## vlodavetsite (Ca2Al(SO4)2ClF2·4H2O), positive charge carriers (holes)
r2SCAN with spin–orbit coupling results
remark: The holes are so heavy that they may hop rather than move in bands, which the calculation assumes
highest power factor over relaxation time (300 K): 1.7 ×10¹⁰ W/(m K² s)
highest power factor over relaxation time (600 K): 1.5 ×10¹⁰ W/(m K² s)
highest power factor over relaxation time (900 K): 1.6 ×10¹⁰ W/(m K² s)

## BiSiTe3 (space group P-31m, no. 162), mobile electrons
HSE06 with spin–orbit coupling results
highest power factor over relaxation time (with a coefficient of at least 100 microvolt per K, 300 K): 1.8 ×10¹⁰ W/(m K² s)
highest power factor over relaxation time (with a coefficient of at least 100 microvolt per K, 600 K): 6.0 ×10¹⁰ W/(m K² s)
highest power factor over relaxation time (with a coefficient of at least 100 microvolt per K, 900 K): 24 ×10¹⁰ W/(m K² s)